DFT results

Yb in Fm-3m, no. 225 / DFT-r2SCAN / conventional cell volume 140.5 Å³ / number of atoms in the cell 4
Al3GaO6 in R3, no. 146 / SevenNet-l3i5 (machine-learned potential) / conventional cell volume (hexagonal axes, 30 atoms) 271.9 Å³
PdSi2 in C2/m / DFT-PBEsol / volume of the unit cell 184.3 Å³ / number of atoms in the cell 12 / volume per atom 15.36 Å³
ZrN in P63/mmc, no. 194 / DFT-PBEsol / conventional cell volume 49.13 Å³ / number of atoms in the cell 4
Sr2La3In2TaO12 in P-1 / DFT-r2SCAN / unit cell volume (20 atoms) 293.0 Å³
SnMgLi2Te4 in Pm, no. 6 / r²SCAN+rVV10 / cell volume V 240.8 Å³ / number of atoms in the cell 8
AgAuZr2 in Pmmm, no. 47 / DFT-HSE06 (remark: doubtful: it relaxed to a cell whose proportions differ from the given one's by over 8%) / cell volume V 78.65 Å³ / number of atoms in the cell 4 / volume per atom 19.66 Å³
BaAl2ZrO6 in P4/mmm / DFT-r2SCAN / cell volume V (10 atoms) 104.7 Å³ / volume per atom 10.47 Å³
InGaB2N4 in R3m / r²SCAN+rVV10+SOC / volume of the conventional unit cell (hexagonal axes) 226.2 Å³ / number of formula units Z 3
monazite-type BiPO4 in P21/c / DFT-r2SCAN / unit-cell volume 297.1 Å³ / number of formula units Z 4
Ti2Co3Ni2Al3 in P4mm / DFT-PBEsol / unit cell volume (Z = 1) 119.8 Å³ / volume per atom 11.98 Å³
Ca2Pb2IBr7 in Cm, no. 8 / r²SCAN+D3(BJ) / cell volume 848.6 Å³ / number of atoms in the cell 24 / volume per atom 35.36 Å³
Mn3Mg2LiO8 in R3m, no. 160 / PBE+U / conventional cell volume (hexagonal axes) 446.0 Å³ / number of atoms in the cell 42
HgGa in P213, no. 198 / PET-OMAD-S (machine-learned potential) / conventional cell volume (Z = 4) 171.3 Å³ / volume per atom 21.41 Å³
VTl3Ca2O6 in Fddd, no. 70 / PBE+U / unit-cell volume 1496 Å³ / number of formula units Z 8
NaCl-type CeTe / SCAN (remark: doubtful: the cell isn't fully relaxed) / cell volume V 253.0 Å³ / number of formula units Z 4
Y4PdNi in C2/c / PET-OMat-S (machine-learned potential) / conventional cell volume 612.3 Å³ / number of formula units Z 4
Ba4TeSeH4 in Cmmm / DFT (LDA) / conventional cell volume (20 atoms) 474.8 Å³
IrBa3O7 in P4/mbm, no. 127 / DFT-r2SCAN / volume of the unit cell (22 atoms) 347.4 Å³
Fe6CoPt2Ni in P4mm / SevenNet-l3i5 (machine-learned potential) / unit cell volume 126.3 Å³ / number of atoms in the cell 10
Zn3CuPt4 in I4/mmm, no. 139 / DFT-r2SCAN / volume of the conventional unit cell (Z = 2) 224.2 Å³ / volume per atom 14.01 Å³
Mg3Nb2O8 in C2/m / SevenNet-l3i5 (machine-learned potential) / volume of the unit cell (Z = 2) 319.2 Å³
In4BPAs4 in Imm2 / SevenNet-0 (machine-learned potential) / cell volume V 496.1 Å³ / number of formula units Z 2
AgCsSiAs2 in Cccm, no. 66 / DFT-r2SCAN / unit cell volume 593.0 Å³ / number of atoms in the cell 20